Simulation summary

compound; space group; system; functional; result
LiBaI3; Pm-3m; -; r²SCAN; mean atomic volume 36.1 Å3/atom
ZnPb3O4; P4mm; +0.5% uniaxial strain along [100]; PBE+D3(BJ); εs 16.0